Crystal & Symmetry & Functional & Result \\
\hline
Zn2In2NbN5 & P21 & r²SCAN & signed distance to the hull of all other phases (positive above) 17 meV atom⁻¹ \\
BaBeTe2 & I-42d & r²SCAN & signed distance to the hull of all other phases (positive above) 139 meV atom⁻¹ \\
LiMnGe & F-43m & r²SCAN & signed distance to the hull of all other phases (positive above) 119 meV atom⁻¹; D(EF) 0.22 per eV per atom \\
K2TiO2S & Cmcm & r2SCAN+rVV10 & signed distance to the hull of all other phases (positive above) -23 meV atom⁻¹ \\